Calculated properties

According to the single-layer tool (HSE06, on r²SCAN+rVV10's structure), alpha-tin monoxide has a band gap of a free layer in HSE06 of 3.99 eV.
According to r²SCAN+rVV10 shifted to the HSE06 gap, C13H7F4N in P21, No. 4 has a refractive index at long wavelengths of 1.84, an electronic permittivity of 3.38, a refractive index at 589 nm of 1.94, a birefringence at long wavelengths of 0.572, a birefringence at 589 nm of 0.730 and a Abbe number of 9.7.
At the DFT (r2SCAN) level, IrRh3Si4Y2 in P-4m2, No. 115 shows an electrons per atom (filled shells, Y 4d) of 2.1, a band centre from the Fermi level (filled shells, Y 4d) of -2.81 eV, an electrons per atom (filled shells, Rh 4d) of 8.4, a band centre from the Fermi level (filled shells, Rh 4d) of -3.29 eV, an electrons per atom (filled shells, Ir 5d) of 8.1 and a band centre from the Fermi level (filled shells, Ir 5d) of -3.53 eV.
According to DFT (r2SCAN), NbO2 (niobium dioxide) in P21/c, No. 14 (600 K) has a frequency below which heat is carried (50%) of 90 cm-1 and a frequency below which heat is carried (90%) of 278 cm-1.
At the SevenNet-0 (machine-learned potential) level, HfO6SiZn2 in R3, No. 146 (remark: without LO-TO splitting) shows a highest zone-center phonon of 772 cm⁻¹.
At the r²SCAN with spin–orbit coupling level, free holes in Cd2CuGaTe4 in I-42m, No. 121 (remark: The undoped crystal's own electrons and holes change the coefficient by 10 μV/K or more up to 10¹⁹ per cm³ at 900 K, and the second set's often at heavier doping and lower temperature too. Those values hang on the gap, and on giving electrons and holes the same relaxation time. r2SCAN usually makes a gap too narrow. HSE06 gives these bands a gap of 1.09 eV) shows a highest power factor over relaxation time (300 K) of 5.6 ×10¹⁰ W/(m K² s), a highest power factor over relaxation time (600 K) of 16 ×10¹⁰ W/(m K² s) and a highest power factor over relaxation time (900 K) of 29 ×10¹⁰ W/(m K² s).
At the r²SCAN+rVV10 level, C14H11N2NdO11 in P-1, No. 2 (remark: 4f levels left out) shows an energy above hull of 161 meV/atom and a density of 2.29 g/cm³.
At the DFT (r2SCAN) level, CaLaAgGe in F-43m shows a states at the Fermi level of 0.30 per eV per atom.
At the r²SCAN+rVV10 level, a film of cubic Ca3BiN (110) on orthorhombic ScAlN2 (110) [wurtzite (10-10)] shows a work of separation of 1.44 J/m², a shortest distance across of 2.38 Å and an interface dipole of -0.0716 eV.
According to DFT (r2SCAN), AlGa2Gd3Ge2Ir in Amm2, No. 38 has a magnetic moment of 0.0 μB per atom.
At the r²SCAN with spin–orbit coupling level, MnO4Ta in P2/c, No. 13 shows an orbital moments (spins along [1 0 −0.71], Mn) of -0.026 μB and an orbital moments (spins along b, Mn) of -0.023 μB.
At the r²SCAN+rVV10 with HSE06 band edges level, rhombohedral Bi2Te2Se (0001)/β-BaO2H2 (001) shows a valence offset (film less substrate) of 0.560 eV and a conduction offset (film less substrate) of -5.62 eV.
At the r²SCAN+U level, F6Fr3Mo in Fm-3m, No. 225 shows an energy above hull of 0.0 meV/atom, a density of 6.12 g/cm³ and a formation energy with spin-orbit coupling of -2.919 eV/atom.
At the r²SCAN+rVV10 level, trigonal GST shows a field gradient Vzz (Ge) of 0.28 ×10²¹ V/m², a field gradient's asymmetry (Ge) of 0.00, a quadrupole coupling size (Ge) of 1.32 MHz, a highest NQR line (Ge) of 0.220 MHz, a field gradient Vzz (Sb) of 0.58 ×10²¹ V/m² and a field gradient's asymmetry (Sb) of 0.00.
According to DFT (r2SCAN), Ca2CuO3 (dicalcium cuprate) in Immm, No. 71 (300 K) has a cubic forces at classical thermal displacements percent of harmonic of 16, a four phonon percent of heat carrying phonons scattering of 8 and a tunnelling percent of conductivity of 3.
At the DFT (PBEsol) level, C6VZr5 in C2/m, No. 12 (remark: doubtful: two programs disagree under PBEsol) shows a refractive index at 589 nm of 3.841, an extinction coefficient at 589 nm of 2.354 and an extinction coefficient at 193 nm of 2.169.
At the r²SCAN+rVV10 level, MgCO3·5H2O in P-1 shows a density of 1.92 g/cm³, an energy above competing phases of 18 meV/atom and a cohesive energy of 4.13 eV/atom.
At the DFT (r2SCAN) level, C2TaTi in P4/mmm, No. 123 shows a permittivity at 633 nm (ε1) of 3.3 and a permittivity at 633 nm (ε2) of 7.8.
According to DFT (r2SCAN), Ba2Cu2LaO8V in P4/mmm, No. 123 has a formation energy of -2.5 eV per atom.
According to DFT (PBEsol), Al3Co4W in I4/mmm, No. 139 (same cell size and shape as WRu4Al3) has a lowest optical phonon at the zone centre (negative if imaginary) of 140.4 cm⁻¹.
According to DFT (PBEsol), Sc4Bi3S in Cmmm has an elastic Debye temperature of 262.3 K.
At the DFT (r2SCAN) level, In2La3NiRh2Sn in Amm2, No. 38 shows a nearest neighbours (Ni–Sn) of 2.70 Å, a nearest neighbours (Ni–In) of 2.78 Å, a nearest neighbours (Rh–Sn) of 2.90 Å and a nearest neighbours (La–Rh) of 3.05 Å.
At the HISS level, Pt5AgSi in P4/mmm shows a computed band gap of 0.0 eV.
At the r²SCAN+rVV10 level, C6H4CuN5 in P-1 shows a formation energy of 0.1 eV per atom.